First-principles data

We ran r2SCANh on FeSO4 [Pnma] and found that its Fe spin moment is 3.43 μ_B. In the lab, FeSO4 (CrVO4 type, Cmcm) shows an ordered moment of 4.1 μB (for Fe).